antimony thiophosphate (SbPS₄) (No. 2), substitutional Co on the Sb site, 2i site at (0.41, 0.48, 0.84), under the growth conditions most favorable for the defect by r2SCAN+rVV10 with HSE06 band edges (remark: further charges may be stable) => defect formation energy of the 0 charge state for EF at the valence band edge 0.90 eV, defect formation energy of the -1 charge state for EF at the valence band edge 2.08 eV, defect formation energy of the -2 charge state for EF at the valence band edge 5.04 eV
SrNiTi(PO₄)₃ (No. 146) by r2SCAN+U => energy above the ground-state hull 66 meV/atom, crystal density 3.55 g/cm^3
La4GeTeSe2 (P2/m) by r2SCAN+rVV10 => absorptive part of the interband relative permittivity at 3 eV 5.3, absorptive part of the interband relative permittivity at 5 eV 8.8
Al₃Pu(BO₃)₄ (No. 5) by r²SCAN => calculated Eg 1.05 eV
manganese iron silicide Mn₂FeSi (No. 216) by r²SCAN (remark: not the ground state; without LO-TO splitting) => highest Γ-point phonon frequency 334 cm⁻¹
zinc diselenite (ZnSe₂O₅) (No. 60) by r²SCAN => orientation-averaged linear expansion coefficient α(300 K) 10.5 ppm/K, αL (full QHA, 300 K) 11.0 ppm/K, mean Gruneisen coefficient γ(300 K) 0.89, rate of pressure rise with temperature at constant volume at room temperature 2.1 MPa/K, volumetric expansion from zero-point vibrations relative to the static lattice 0.76 % of volume, equilibrium volume at room temperature 13.61 A^3/atom
CaSc4S6 (Cmcm) by r²SCAN => ε1 at 633 nm 3.1, imaginary relative permittivity (2nk) at 633 nm 1.1
lanthanum yttrium iridium oxide LaYIrO₅ (No. 83) by r²SCAN => crystal density 7.40 g/cm^3, formation energy ΔEcp relative to the most competing phases 68 meV/atom, E_coh 6.35 eV atom⁻¹, electronic DOS g(EF) 0.08 per eV per atom
LaRhIrSi2 (I-4m2), 193Ir Mössbauer spectrum by r²SCAN => isomeric shift of iridium referred to Ir metal 0.07 mm/s
copper molybdenum selenide Cu₂MoSe₄ (No. 111), vacant Se site, in the growth environment that most promotes this defect by r2SCAN+rVV10 with HSE06 band edges => defect formation energy of the +1 charge state for EF at the valence band edge 2.55 eV, defect formation energy of the 0 charge state for EF at the valence band edge 2.77 eV, defect formation energy of the -1 charge state for EF at the valence band edge 4.40 eV
thallium silver neptunium chloride TlAgNpCl₆ (No. 163) by r2SCAN+rVV10 => E_form -1.64 eV atom⁻¹
zinc nickel iron oxide ZnNiFe₄O₈ (No. 160) by r2SCAN+U shifted to the HSE06 gap => lowest photon energy with direct absorption coefficient α_dir ≥ 1 μm⁻¹ 3.38 eV, calculated offset of the absorption onset above the band gap 0.63 eV, lowest photon energy with direct absorption coefficient α_dir ≥ 10 μm⁻¹ 3.47 eV, absorption coefficient at 589 nm from direct transitions 0.00 per μm, theoretical maximum power conversion efficiency of a 0.5 μm thick solar cell from direct absorption 1.6 %
zirconium tin nitride Zr₂SnN (No. 166) by r²SCAN => D(EF) 0.45 per eV per atom
radium hafnium sulfide RaHfS₃ (No. 221) by r2SCAN+rVV10 => calculated lowest direct bandgap including spin-orbit interaction 1.19 eV
CaMg₆Zn₆ intermetallic (No. 191) by r²SCAN => mean Bader atomic volume of calcium 15.2 Å³, mean Bader atomic volume of magnesium 8.7 Å³, mean Bader atomic volume of zinc 28.6 Å³
Sb2Te2Se on SnS by r2SCAN+rVV10 => interlayer binding energy per unit area 18.6 meV Å⁻², separation between the two sheets 3.40 Å, interface dipole energy 0.0605 eV
magnesium gallium aluminum oxide Mg₂Ga₃AlO₈ (No. 160) by PET-OMAD-S (machine-learned potential) => polycrystalline shear modulus in the Voigt-Reuss-Hill approximation 77.38 GPa, Young's modulus (Voigt–Reuss–Hill average) 202.2 GPa, C11 317.7 GPa, C12 121.5 GPa, C13 94.51 GPa, C33 313.4 GPa
CaNiSi₂O₆ (No. 15) by HSE06 => calculated minimum vertical gap between the valence and conduction bands 6.04 eV
LuBiO4 (C2/c), (010) surface, ending in 2 O over Lu by r²SCAN => outward displacement of the outermost O atoms relative to the slab centre -0.01 Å
Ce₂SI₂ (No. 166) by HSE06 => calculated Eg 0.00 eV
Mg5ZnN4 (Pmmn), electrons by HSE06 with spin–orbit coupling => Seebeck coefficient at 900 K and a carrier concentration of 1e+18 cm⁻³ -432 μV K⁻¹, Seebeck coefficient at 900 K and a carrier concentration of 1e+19 cm⁻³ -239 μV K⁻¹, Seebeck coefficient at 900 K and a carrier concentration of 1e+20 cm⁻³ -88 μV K⁻¹
MgTe (R-3m) by r2SCAN+rVV10 => density of states effective mass for electrons 3.0 m_0, effective density of states in the conduction band at room temperature 1.3e+20 per cm³, E_CB2 − E_CB1 0.32 eV, mh 0.76 m_0, density-of-states mass md* for holes 3.8 m_0, effective density of states at the valence band edge at room temperature 1.8e+20 per cm³
Mg₂Am₃Sb₃O₁₄ (No. 166) by r²SCAN => net magnetization 0.82 Bohr magnetons per atom
Ca₅Al₂Bi₆ intermetallic (No. 55) by r2SCAN+rVV10 => compression modulus 38 GPa
praseodymium rhodium boride PrRh₃B₂ (No. 191) by r²SCAN => absorptive part of the interband relative permittivity at 0.5 eV 30, absorptive part of the interband relative permittivity at 0.75 eV 33, absorptive part of the interband relative permittivity at 1 eV 27, absorptive part of the interband relative permittivity at 1.25 eV 32, absorptive part of the interband relative permittivity at 1.5 eV 28, absorptive part of the interband relative permittivity at 2 eV 16
Ru(0001)/TiN(110) stack by r2SCAN+rVV10 => separation work 4.17 J/m2, adhesion work (no more than twice the surface energy of the metal) 4.17 J/m2, contact angle 73 °, separation between the metal and substrate slabs 2.00 Å
manganese ruthenium silicide MnRuSi₂ (No. 123) by r²SCAN => main component Vzz of the EFG tensor at Mn 0.63 ×10²¹ V/m², Mn-site field-gradient asymmetry parameter 0.00, absolute value of the nuclear quadrupole coupling constant of manganese 5.03 MHz, highest NQR transition frequency for Mn 1.51 MHz, main component Vzz of the EFG tensor at Ru 0.54 ×10²¹ V/m², Ru-site field-gradient asymmetry parameter 0.00
Ti₆RuTeSe (No. 189) by PBEsol => compression modulus 140 GPa
Ni(BF4)2 (C2/c) by r2SCAN+U+rVV10 => elastic constant C44 10.5 GPa, elastic constant C55 19.3 GPa, elastic constant C66 7.4 GPa, elastic constant C15 -16.6 GPa, elastic constant C25 -1.9 GPa, elastic constant C35 -4.8 GPa
TaNbAu₄ intermetallic (No. 65) by r²SCAN => DOS near EF (about ±0.4 eV) 0.311 states/eV per atom, polycrystalline shear modulus in the Voigt-Reuss-Hill approximation 69.08 GPa, Young's modulus (Voigt–Reuss–Hill average) 186.1 GPa, mixing enthalpy with respect to P6/mmm NbAu₂ and P6/mmm TaAu₂ -2.876 meV/atom, ν (Hill average) 0.347, vL (polycrystal) 4.148 km/s
zinc gallium tin antimonide ZnGaSnSb₃ (No. 44) by PBEsol => calculated Eg 0.00 eV
sodium beryllium selenide Na₂BeSe₂ (No. 72) by r²SCAN => elastic constant C11 49.3 GPa, elastic constant C12 27.2 GPa, elastic constant C13 21.8 GPa, elastic constant C22 64.9 GPa, elastic constant C23 15.1 GPa, elastic constant C33 68.4 GPa